First-principles data

1. LuNi4Cd (F-43m), (100) surface, ending in half a plane of Cd over 2 Ni: DFT (r2SCAN) outward relaxation of surface Cd atoms relative to the slab center -0.06 angstrom
2. TiCuSi(100) slab (Pnma, No. 62), Ti-terminated, with Cu beneath: DFT (r2SCAN) outward relaxation of surface Ti atoms relative to the slab center -0.29 angstrom
3. CuGaSeS(010) slab (Cc, No. 9), GaSeS-terminated, with Cu beneath: DFT (r2SCAN) outward relaxation of surface S atoms relative to the slab center 0.28 angstrom, outward relaxation of surface Se atoms relative to the slab center 0.05 angstrom, outward relaxation of surface Ga atoms relative to the slab center -0.55 angstrom
4. PrNi₂Ge₂(001) slab (I4/mmm, No. 139), terminated by a half layer of Pr, with Ge beneath: DFT (r2SCAN) outward relaxation of surface Pr atoms relative to the slab center -0.35 angstrom
5. Ti₃NbN₄(110) slab (Pm3̄m, No. 221), terminated by a half layer of Ti₂N₂, with TiNbN₂ beneath: DFT (r2SCAN) outward relaxation of surface Ti atoms relative to the slab center -0.27 angstrom, outward relaxation of surface N atoms relative to the slab center -0.04 angstrom
6. PbVO₃Cl(101) slab (Pnma, No. 62), Cl-terminated, with Pb, Cl, O and Pb beneath: r²SCAN+rVV10 outward relaxation of surface Cl atoms relative to the slab center 0.20 angstrom
7. L12 TaRh₃(110) slab, terminated by a half layer of Rh, with TaRh beneath: DFT (r2SCAN) outward relaxation of surface Rh atoms relative to the slab center -0.14 angstrom
8. MnSiON(100) slab (Pca2₁, No. 29), Mn-terminated, with Si beneath: DFT (r2SCAN) outward relaxation of surface Mn atoms relative to the slab center -0.96 angstrom
9. K₂Zn₂Si₈O₁₉(100) slab (C2, No. 5), O-terminated, with ZnSiO beneath: DFT (r2SCAN) outward relaxation of surface O atoms relative to the slab center -0.34 angstrom
10. Ho₅Ge₃C(101̄1) slab (P6₃/mcm, No. 193), terminated by a half layer of C, with Ho beneath: DFT (r2SCAN) outward relaxation of surface C atoms relative to the slab center -1.66 angstrom
11. SmPtSn (Pnma), (100) surface, ending in Sm over Sn: DFT (r2SCAN) outward relaxation of surface Sm atoms relative to the slab center -0.36 angstrom
12. TiO(SO4) (Pnma), (101) surface, ending in O over 2 O and S: DFT (r2SCAN) outward relaxation of surface O atoms relative to the slab center 0.04 angstrom
13. BaH₂TeO₂F₄(100) slab (Pmn2₁, No. 31), H-terminated, with OF beneath: DFT (r2SCAN) outward relaxation of surface H atoms relative to the slab center 0.13 angstrom
14. Cu3TaTe3Se (R3m), (11-20) surface, ending in Te over half a plane of Cu and CuTaTeSe: r²SCAN+rVV10 outward relaxation of surface Te atoms relative to the slab center 0.02 angstrom
15. CuO (P42/mmc), (112) surface, ending in CuO over CuO: DFT (r2SCAN) outward relaxation of surface O atoms relative to the slab center -0.04 angstrom, outward relaxation of surface Cu atoms relative to the slab center -0.13 angstrom
16. La₃Ir₂(112̄6) slab (R3̄, No. 148), La₃Ir-terminated, with La₃Ir₄ beneath: DFT (r2SCAN) outward relaxation of surface Ir atoms relative to the slab center -0.79 angstrom
17. C₈H₁₂Li₂N₂O₁₃(101̄) slab (P2₁/m, No. 11), O-terminated, with 2 H beneath: r²SCAN+rVV10 outward relaxation of surface O atoms relative to the slab center -0.44 angstrom
18. alpha-yttrium sulfide fluoride(001) slab, S-terminated, with Y beneath: DFT (r2SCAN) outward relaxation of surface S atoms relative to the slab center 0.08 angstrom
19. Sb₂SeS₂(0001) slab (R3̄m, No. 166), S-terminated, with Sb beneath: r²SCAN+rVV10 outward relaxation of surface S atoms relative to the slab center 0.00 angstrom
20. SmIr₃B₂(101̄1) slab (P6/mmm, No. 191), terminated by a half layer of Ir, with B beneath: DFT (r2SCAN) outward relaxation of surface Ir atoms relative to the slab center -0.46 angstrom
21. tantalum oxide nitride (TaON) (C2/m, No. 12), (100)-oriented surface, N-terminated, with Ta beneath: DFT (r2SCAN) outward relaxation of surface N atoms relative to the slab center -0.07 angstrom
22. In₂CrTiF₈(010) slab (P1̄, No. 2), terminated by a half layer of In, with 2 F beneath: r²SCAN+U+rVV10 outward relaxation of surface In atoms relative to the slab center -0.34 angstrom
23. CuMnFeS₄(110) slab (P4₁22, No. 91), terminated by a half layer of Cu, with Mn₂Fe₂S₈ beneath: DFT (r2SCAN) outward relaxation of surface Cu atoms relative to the slab center -1.93 angstrom
24. CdBeTe₂(110) slab (Pmc2₁, No. 26), CdBeTe-terminated, with Te beneath: r²SCAN+rVV10 outward relaxation of surface Be atoms relative to the slab center -0.67 angstrom, outward relaxation of surface Cd atoms relative to the slab center -0.55 angstrom, outward relaxation of surface Te atoms relative to the slab center 0.06 angstrom